Simulation summary

Q: What does r2SCAN+rVV10 and r2SCAN give for Al2GeTe4 (I-4)?
A: The electron Frohlich coupling is 0.677, the electron polaron binding is 15 meV, the electron polaron mass is 0.79 m_e, the hole Frohlich coupling is 0.511, the hole polaron binding is 11 meV and the hole polaron mass is 0.46 m_e.

Task: estimate the DFT (r2SCAN) result for kesterite Ag2ZnGeS4 (I-4).
Answer: electron Frohlich coupling 0.400, electron polaron binding 14 meV, electron polaron mass 0.20 m_e, hole Frohlich coupling 0.865, hole polaron binding 30 meV and mean longitudinal polar phonon 35 meV

Task: estimate the r2SCAN+rVV10 and r2SCAN result for Cd2SeTe2Zn (Cmc21).
Answer: electron Frohlich coupling 0.327, electron polaron binding 7.5 meV, electron polaron mass 0.11 m_e, hole Frohlich coupling 0.727, hole polaron binding 17 meV and mean longitudinal polar phonon 23 meV

Q: What does DFT (r2SCAN) give for Cu6Se8TaV (P-4m2)?
A: The electron Frohlich coupling is 0.175, the electron polaron binding is 4.6 meV, the electron polaron mass is 1.5 m_e, the hole Frohlich coupling is 0.124, the hole polaron binding is 3.3 meV and the hole polaron mass is 0.76 m_e.